Simulation summary

Hf4PtCd (C2/m), (100) surface, 11.5 Å film by PBE -> work function 4.2 eV
MgMnS4 (P21/c) by r2SCAN -> calculated least direct gap 1.42 eV